HSEsol predicts that Tl$_2$SnBr$_6$ (Fm$\bar{3}$m) has a cell volume V of 1124 Å³ and a number of formula units Z of 4.

r²SCAN+rVV10 gives BiPt$_4$Te$_8$ (R$\bar{3}$m) a unit cell volume (hexagonal axes, 39 atoms) of 1170 Å³.

DFT-r2SCAN gives CaIr2Ga9 (P6/mmm) a cell volume V (12 atoms) of 219.5 Å³.

r²SCAN+D4 predicts that hexagonal GaS has a unit cell volume (8 atoms) of 173.0 Å³.

DFT-r2SCAN gives CsPaGeO$_5$ (C2/c) a unit cell volume of 564.5 Å³ and a number of atoms in the cell of 32.

MACE-MPA-0 (machine-learned potential) gives Hg$_4$S$_2$SeTe (P3m1) a unit-cell volume (8 atoms) of 245.1 Å³.

r²SCAN+rVV10 gives K$_3$AcNp$_2$Se$_6$ (C2/m) a cell volume V (Z = 2) of 757.4 Å³ and a volume per atom of 31.56 Å³.

PET-OMAD-S (machine-learned potential) gives TiMo$_2$ (Fmmm) a volume of the conventional unit cell of 184.4 Å³ and a number of atoms in the cell of 12.

PET-OMAD-S (machine-learned potential) gives Cu$_2$InAlS$_4$ (I$\bar{4}$2m) a unit cell volume (16 atoms) of 309.1 Å³.

DFT-r2SCAN gives Na$_2$SO$_4$ (C2) a unit-cell volume of 196.3 Å³ and a number of atoms in the cell of 14.

DFT (LDA) predicts that BaSrLaRuO$_6$ (R3) (remark: not the ground state) has a cell volume V (hexagonal axes, 30 atoms) of 436.5 Å³ and a volume per atom of 14.55 Å³.

DFT-PBEsol gives GaAlNP (P3m1) a volume of the unit cell (4 atoms) of 61.72 Å³.

r²SCAN+U predicts that BaCo(SO$_4$)$_2$ (P$\bar{1}$) has a volume of the conventional unit cell (Z = 1) of 167.4 Å³.

rVV10 gives PtPbSeTe (Pmn2$_1$) a unit cell volume of 217.8 Å³ and a number of formula units Z of 2.

MACE-MPA-0 (machine-learned potential) gives CuInOTe (P4/nmm) a unit cell volume (8 atoms) of 148.8 Å³.

MACE-MPA-0 (machine-learned potential) predicts that CuAsS (P-3m1) has a cell volume (6 atoms) of 119.4 Å³ and a volume per atom of 19.89 Å³.

DFT-r2SCAN predicts that BaSrAg3 (Cmcm) has a unit-cell volume (Z = 4) of 612.4 Å³.

r²SCAN+D3(BJ) gives Cd$_2$SnCuO$_4$ (P4mm) a unit cell volume (8 atoms) of 109.7 Å³.

DFT-r2SCAN predicts that Li$_2$Zn$_3$Ga (P6$_3$/mmc) has a unit cell volume of 186.1 Å³, a number of atoms in the cell of 12 and a volume per atom of 15.51 Å³.

DFT-r2SCAN gives La$_6$Pd$_2$N (P2$_1$/c) a unit cell volume of 516.8 Å³, a number of formula units Z of 2 and a volume per atom of 28.71 Å³.

mBEEF gives W$_2$Mo (P4/mmm) a volume of the conventional unit cell (Z = 2) of 92.31 Å³.

DFT-r2SCAN predicts that Sc$_2$O$_3$ (R$\bar{3}$c) has a cell volume (hexagonal axes) of 350.1 Å³, a number of atoms in the cell of 30 and a volume per atom of 11.67 Å³.

MACE-MPA-0 (machine-learned potential) gives Lu$_4$Sc$_2$CoO$_{12}$ (P1) a cell volume (Z = 1) of 228.1 Å³ and a volume per atom of 12.00 Å³.

DFT-HSE06 gives YNb3O6 (P6322) a cell volume (20 atoms) of 252.2 Å³ and a volume per atom of 12.61 Å³.